Calculated properties

Calculations on LiBC (space group P63/mmc, hexagonal) with PBEsol yield a cell volume V of 45.20 Å³ and a number of formula units Z of 2.

With PBEsol, we obtain for B2 LiMg (space group Pm-3m) a cell volume V of 39.73 Å³, a number of atoms in the cell of 2 and a volume per atom of 19.86 Å³.

Calculations on AgAuAl (space group Fmm2, orthorhombic) with r2SCAN yield a cell volume V (Z = 4) of 196.6 Å³.

With r2SCAN+D3(BJ)-ATM, we obtain for CaP4 (space group P21/c, monoclinic) a cell volume V (Z = 2) of 228.0 Å³.